1. cubic perovskite LaGaO3, p-type transport: HSE06 + SOC Seebeck coefficient at 300 K (doping 1e+18 per cm³) 820 μV/K, Seebeck coefficient at 300 K (doping 1e+19 per cm³) 622 μV/K, Seebeck coefficient at 300 K (doping 1e+20 per cm³) 427 μV/K, Seebeck coefficient at 300 K (doping 1e+21 per cm³) 248 μV/K
2. CaAl2Sb2O7 (space group R32), holes: r²SCAN + SOC Seebeck coefficient at 300 K (doping 1e+18 per cm³) 608 μV/K, Seebeck coefficient at 300 K (doping 1e+19 per cm³) 411 μV/K, Seebeck coefficient at 300 K (doping 1e+20 per cm³) 223 μV/K, Seebeck coefficient at 300 K (doping 1e+21 per cm³) 87 μV/K